r2SCAN, harmonic, at constant volume gives GePt₅Sc (P4/mmm, tetragonal) a r²SCAN-calculated harmonic lattice heat capacity Cv at 298 K of 166.6 J/(mol K). r²SCAN gives AuCu3-type Pd₃Y a λ of 0.11, a share of the total EPC constant due to the three lowest-frequency phonon branches of 34 %, a superconducting transition temperature of 0.00 K, an anisotropic superconducting transition temperature of 0.00 K, a γ (with electron-phonon mass enhancement) of 2.8 mJ/(K² mol of formula units) and a N_↑(EF) + N_↓(EF) of 0.27 per eV per atom. Measurements on it find a Sommerfeld coefficient of 3.48 mJ/(mol K²) (polycrystal, low-temperature specific heat). PET-OMat, harmonic, at constant volume, on a structure that the potential relaxed and DFT didn't predicts that Al₂CaS₆Ta (P1̄, triclinic) has a MLIP harmonic CV(298 K) of 218 J/(mol K). r²SCAN predicts that Co₄GaNi₁₅ (P4/mmm, tetragonal) has an E_above_hull of 22 meV/atom, a cohesive energy of 4.62 eV atom⁻¹, an electronic density of states at the Fermi level N(EF) of 0.93 per eV per atom, a γ_band of 43.8 mJ/(mol K²) and a mass density of 9.18 g/cc. r²SCAN predicts that BaCuZn4 (C2/m) has an E_above_hull of 78 meV/atom, a cohesive energy of 2.12 eV atom⁻¹, an electronic density of states at the Fermi level N(EF) of 0.44 per eV per atom, a γ_band of 6.24 mJ/(mol K²) and a mass density of 6.29 g/cc. r²SCAN predicts that Si₄Ti₅ (Pnma, orthorhombic) has an E_above_hull of 0.0 meV/atom, a cohesive energy of 5.49 eV atom⁻¹, an electronic density of states at the Fermi level N(EF) of 0.52 per eV per atom, a γ_band of 11.07 mJ/(mol K²) and a mass density of 4.30 g/cc. Measurements on Si4Ti5 (tetragonal, P41212) find a density of 4.25 g/cm³. r²SCAN gives Nb2Pd9Sb (P4/mmm) an E_above_hull of 63 meV/atom, a cohesive energy of 4.73 eV atom⁻¹, an electronic density of states at the Fermi level N(EF) of 0.47 per eV per atom, a γ_band of 13.3 mJ/(mol K²), a mass density of 11.15 g/cc and a spin-orbit-corrected formation energy per atom of -0.373 eV atom⁻¹. r²SCAN predicts that AuCu₆Pd₁₂ (R3̄, rhombohedral) has an E_above_hull of 19 meV/atom, a cohesive energy of 4.07 eV atom⁻¹, an electronic density of states at the Fermi level N(EF) of 1.05 per eV per atom, a γ_band of 47.1 mJ/(mol K²), a mass density of 11.52 g/cc and a spin-orbit-corrected formation energy per atom of -0.073 eV atom⁻¹. PET-OMAD-S (machine-learned potential) gives RuSbAs (P21/c) a min. optical phonon freq. at Γ (imag. as negative) of 66.86 cm-1, a mean linear thermal expansivity at room temperature of 9.065 ppm/K, a Grüneisen coefficient at a temperature of 300 K of 1.517, a heat capacity at room temperature under constant pressure of 71.67 J/(mol K) and an entropy at 298.15 K of 101.31 J/(mol K). r2SCAN+U gives F₁₂K₄NaNi₃ (Im3̄m, cubic) an E_above_hull of 19 meV/atom, an electronic density of states at the Fermi level N(EF) of 0.22 per eV per atom, a γ_band of 10.6 mJ/(mol K²) and a mass density of 3.68 g/cc. r²SCAN gives Ag₂Sn₂Sr (C2/m, monoclinic) an E_above_hull of 0.0 meV/atom, a cohesive energy of 3.19 eV atom⁻¹, an electronic density of states at the Fermi level N(EF) of 0.32 per eV per atom, a γ_band of 3.75 mJ/(mol K²), a mass density of 7.00 g/cc and a spin-orbit-corrected formation energy per atom of -0.381 eV atom⁻¹. r²SCAN predicts that HfNi₂Zr₂ (P4/mbm, tetragonal) has an E_above_hull of 63 meV/atom, a cohesive energy of 5.73 eV atom⁻¹, an electronic density of states at the Fermi level N(EF) of 1.01 per eV per atom, a γ_band of 11.90 mJ/(mol K²), a mass density of 9.06 g/cc and a spin-orbit-corrected formation energy per atom of -0.324 eV atom⁻¹. r2SCAN+U predicts that colquiriite-type CaF₆LiNi has a phonon entropy at 50 K of 12.6 J/(mol K), a phonon entropy at 100 K of 49.5 J/(mol K), a phonon entropy at 200 K of 133.2 J/(mol K), a phonon entropy at 298 K of 202.5 J/(mol K), a phonon entropy at 600 K of 344.7 J/(mol K) and a phonon entropy at 1000 K of 455.4 J/(mol K). r²SCAN gives LaLi₃Se₆Y₂ (C2/m, monoclinic) a CV at 50 K of 106 J/(mol K), a CV at 100 K of 214 J/(mol K), a CV at 200 K of 272 J/(mol K), a CV at 298 K of 287 J/(mol K), a CV at 600 K of 296 J/(mol K) and a CV at 1000 K of 298 J/(mol K). r²SCAN predicts that AgPdPt₂ (P4/mmm, tetragonal) has an E_above_hull of 49 meV/atom, a cohesive energy of 4.59 eV atom⁻¹, an electronic density of states at the Fermi level N(EF) of 0.94 per eV per atom, a γ_band of 8.84 mJ/(mol K²), a mass density of 16.14 g/cc and a spin-orbit-corrected formation energy per atom of -0.001 eV atom⁻¹. r²SCAN gives MoO₄Tl₂ (C2, monoclinic) a CV at 50 K of 72.8 J/(mol K), a CV at 100 K of 100.8 J/(mol K), a CV at 200 K of 128.1 J/(mol K), a CV at 298 K of 143.5 J/(mol K), a CV at 600 K of 163.1 J/(mol K) and a CV at 1000 K of 170.1 J/(mol K).